First-principles data

* hcp Li in P63/mmc: r²SCAN volume of the conventional unit cell (2 atoms) 42.23 Å³, volume per atom 21.12 Å³
* GaInSe3 in Cc, no. 9: r²SCAN volume of the conventional unit cell (20 atoms) 550.8 Å³
* BrH5K2Os in I4mm, no. 107: SevenNet-l3i5 (machine-learned potential) (remark: not the ground state; doubtful: it relaxed to a cell whose proportions differ from the given one's by over 8%) volume of the conventional unit cell (18 atoms) 359.6 Å³, volume per atom 19.98 Å³
* AsGeK in R3m, no. 160: r2SCAN+rVV10 volume of the conventional unit cell (hexagonal axes) 242.0 Å³, number of formula units Z 3, volume per atom 26.89 Å³
* lizardite (H4Mg3O9Si2) in P31m, no. 157: r²SCAN volume of the conventional unit cell 177.8 Å³, number of atoms in the cell 18
* S2Sb2Se in R-3m, no. 166: PET-MAD-S 1.6+D3(BJ) (machine-learned potential) volume of the conventional unit cell (hexagonal axes) 375.8 Å³, number of atoms in the cell 15, volume per atom 25.05 Å³
* CrEr2S4 in Pca21, no. 29: r²SCAN volume of the conventional unit cell (56 atoms) 1162 Å³, volume per atom 20.75 Å³
* CuCrO2 in R-3m: GGA-PBEsol volume of the conventional unit cell (hexagonal axes) 125.3 Å³, number of formula units Z 3